Calculated properties

At the r2SCAN meta-GGA level, tetragonal Sc$_{5}$Co$_{2}$Zn [I4/mcm, No. 140] shows a mean sphere-integrated spin moment per Co atom of 0.64 μB.